1. orthorhombic Sr3CaTe4 (#65): HSE electronic permittivity 5.40, refractive index 2.32, birefringence 0.001, reflectance below the gap 0.159, electronic polarisability 40.6 Å³ per formula unit
2. cubic Bi13O20 (#197): r²SCAN and HSE06 electronic permittivity 5.64, ionic permittivity 53.7, refractive index 2.38, birefringence 0.000, reflectance below the gap 0.166, electronic polarisability 79.7 Å³ per formula unit
3. orthorhombic arsenic triselenide (As2Se3) (#62): r²SCAN and r²SCAN+rVV10 electronic permittivity 14.3, ionic permittivity 75.0, refractive index 3.79, birefringence 1.478, reflectance below the gap 0.339, electronic polarisability 24.3 Å³ per formula unit; vs experiment: As2Se3 (amorphous): refractive index 2.7789 (at 10000 nm); As2Se3 (phase not stated): electronic permittivity 10.5 (along a, 300 K)
4. MgW4O12 (P1): HSE electronic permittivity 10.5, refractive index 3.24, birefringence 0.574, reflectance below the gap 0.279, electronic polarisability 37.6 Å³ per formula unit
5. monoclinic yttrium oxyfluoride (YOF) (#14): r²SCAN electronic permittivity 3.07, ionic permittivity 6.80, refractive index 1.75, birefringence 0.116, reflectance below the gap 0.075, electronic polarisability 4.14 Å³ per formula unit; vs experiment: YOF (orthorhombic): refractive index 1.76 (at 589 nm)
6. monoclinic Si(PO4)(OH) (#15): r²SCAN electronic permittivity 2.78, refractive index 1.67, birefringence 0.034, reflectance below the gap 0.063, electronic polarisability 6.28 Å³ per formula unit, highest polar longitudinal frequency 3656 cm-1
7. monoclinic CaNi2(PO4)2 (#15): r²SCAN+U and HSE06 electronic permittivity 2.94, refractive index 1.72, birefringence 0.023, reflectance below the gap 0.069, electronic polarisability 14.4 Å³ per formula unit, highest polar longitudinal frequency 1180 cm-1
8. HoHO (F-43m): HSE electronic permittivity 4.23, refractive index 2.06, birefringence 0.000, reflectance below the gap 0.119, electronic polarisability 4.43 Å³ per formula unit
9. orthorhombic SrCaMgBi2 (#36): HSE electronic permittivity 10.6, refractive index 3.26, birefringence 0.043, reflectance below the gap 0.281, electronic polarisability 29.6 Å³ per formula unit
10. monoclinic VS3O9 (#9): r²SCAN+U and HSE06 electronic permittivity 5.91, ionic permittivity 6.92, refractive index 2.43, birefringence 1.714, reflectance below the gap 0.174, electronic polarisability 26.6 Å³ per formula unit
11. hexagonal strontium metaniobate (SrNb2O6) (#193): HSE electronic permittivity 3.86, refractive index 1.97, birefringence 0.339, reflectance below the gap 0.106, electronic polarisability 15.2 Å³ per formula unit
12. orthorhombic Ag2PdF5 (#71): HSE electronic permittivity 3.71, refractive index 1.93, birefringence 0.426, reflectance below the gap 0.100, electronic polarisability 12.8 Å³ per formula unit